Computed values

crystal	symmetry	theory	resistivity times mean free path along worst axis [×10⁻¹⁶ Ω m²]
ordered Ta$_{2.5}$Nb$_{0.5}$Mo$_{2}$	P4/mmm, No. 123	DFT (r2SCAN)	11.8